compound, space group, system, theory, remark, result
orthorhombic Cs2MnSnTe4 (cesium manganese tin telluride), Fddd, "(011) facet, top layer Cs, then Te", r2SCAN+rVV10, -, surface energy 0.19 J/m^2
ZnSiAsP, I212121, "Al on Si's site, in the growth that favours it most", r2SCAN with HSE06 band edges, -, formation energy in the +1 charge state with the Fermi level at the valence band maximum 1.59 eV; formation energy in the 0 charge state with the Fermi level at the valence band maximum 0.87 eV; formation energy in the -1 charge state with the Fermi level at the valence band maximum 0.91 eV
NdAsO3, P21/m, -, HSE06 hybrid DFT, 4f levels left out, computed minimum direct energy gap 3.90 eV; computed Eg^SOC 3.89 eV
monoclinic Cs2TeF7, C2/c, -, r2SCAN meta-GGA, -, hole effective mass along [010] 10 mₑ; hole effective mass at 13 degrees from the crystallographic a direction 22 mₑ; hole effective mass at 13° from the c* axis 41 mₑ
monoclinic intermetallic LaY3Ni2, C2/m, -, r2SCAN meta-GGA, -, ρλ product along the least favorable axis 38.3 ×10⁻¹⁶ Ω m²; spin polarization P of the electric current 11 %
Ta4InSiC2, P-6m2, -, r2SCAN meta-GGA, -, ρλ product along the least favorable axis 48.3 ×10⁻¹⁶ Ω m²
rhombohedral VS2 (vanadium sulfide), R3m, -, r2SCAN+rVV10, -, conduction-band density-of-states effective mass 8.7 mₑ; Nc at room temperature 6.5e+20 cm^-3; E(next same-spin CB) − E(lowest CB) 0.59 eV; hole mass 1.1 mₑ; hole density-of-states effective mass 1.2 mₑ; effective density of states at the valence band edge at room temperature 3.4e+19 cm^-3
monoclinic AuNb4P2S20(110) slab, C2/c, "top layer 2 S (out of 3 S), then P (out of Au2P2) and S", r2SCAN+rVV10, -, work function φ 5.51 eV
monoclinic In2S5 (indium sulfide), Cc, -, HSE06 hybrid DFT, -, computed minimum direct energy gap 1.94 eV; computed Eg^SOC 1.94 eV
SrMg2N2, P63/mmc, (10-10) surface, r2SCAN meta-GGA, may be polar, surface energy 1.91 J/m^2
cubic intermetallic Zr2MoRu, Fm-3m, -, PET-OMAD-S (machine-learned potential), -, frequency of the lowest Γ-point optical mode (negative values denote imaginary frequencies) 156.8 cm^-1
RbBSe3, P21/c, "P on Se's site, site 4e at 0.44 0.68 0.68", r2SCAN+rVV10 with HSE06 band edges, -, emission bandwidth at room temperature for electron capture by a center of charge 0 0.56 eV
amorphous Al3O3N, -, "O vacancy, mean over sites", HSE06 hybrid DFT, this method failed its lab check in oxides; a learned potential made the glass, double donor level (2+/+) above Ev 3.43 eV; double donor level (2+/+) below Ec 1.14 eV; donor level (+/0) above Ev 2.53 eV; donor ionization energy (+/0) 2.04 eV; transition level (2+/0) above Ev 2.98 eV; transition level (2+/0) below Ec 1.59 eV
monoclinic Rb2U3NbO12 (rubidium uranium niobium oxide), C2/m, -, r2SCAN+U, -, mean Bader charge on rubidium atoms 0.93 e; mean Bader charge on uranium atoms 3.01 e; mean Bader charge on niobium atoms 2.93 e; mean Bader charge on oxygen atoms -1.15 e
BaPdAgAu, R3m, -, r2SCAN meta-GGA, -, Ba 5d partial density of states at the Fermi level per eV per Ba atom 0.50; Pd 4d partial density of states at the Fermi level per eV per Pd atom 0.23; Ag 4d partial density of states at the Fermi level per eV per Ag atom 0.077; Au 5d partial density of states at the Fermi level per eV per Au atom 0.068
orthorhombic NaSnOF3, Pnma, -, HSE06 hybrid DFT, -, formation enthalpy -2.44 eV atom⁻¹
tetragonal intermetallic Ba2Ag, I4/mmm, -, DFT (PBEsol), -, DOS within ~0.2 eV of EF 0.934 states/eV per atom; average Fermi velocity 3.870 10⁵ m/s; Voigt–Reuss–Hill shear modulus 10.37 GPa; Young's modulus (Voigt–Reuss–Hill average) 25.95 GPa; c11 37.21 GPa; c12 10.05 GPa
wurtzite BeTe, -, Fe substitutional on Be (FeBe), HSE06 hybrid DFT, -, acceptor ionization energy (0/-) 1.77 eV; acceptor level (0/-) below Ec 1.14 eV
RaSnWO6, P312, -, r2SCAN meta-GGA, -, volumetric mass density 7.05 g/cm³; energy relative to competing phases 103 meV per atom; cohesion energy 5.71 eV atom⁻¹
Ta8N13, C2/m, -, r2SCAN meta-GGA, -, elongation of the crystal's equilibrium form 1.12; Wulff shape flatness 1.16; surface area fraction of the dominant form on the equilibrium crystal shape 47 %; formation energy ΔEf for a 5 nm crystallite -1.112 eV atom⁻¹; ECS sphericity 0.88
rhombohedral Mg2In3GaO8 (magnesium indium gallium oxide), R-3m, (11-20) in-plane biaxial strain of -3.6%, DFT (PBEsol), without LO-TO splitting, highest optical phonon frequency at Γ 648 cm^-1
monoclinic In3AlN4 (indium aluminum nitride), Cm, "H interstitial defect (H(i)), in the growth limit that most favours this defect", r2SCAN with HSE06 band edges, -, defect formation energy with EF halfway between the VBM and CBM 0.49 eV
monoclinic CaMoN3 (calcium molybdenum nitride), C2/m, at T = 300 K, r2SCAN meta-GGA, -, frequency ω at which the normalized cumulative κL reaches 50% 80 cm^-1; frequency ω at which the normalized cumulative κL reaches 90% 212 cm^-1
monoclinic AgAuS2 (silver gold sulfide), C2/m, (010) in-plane biaxial strain of +2.25%, HSE06+D3(BJ), doubtful, computed smallest direct gap 1.654 eV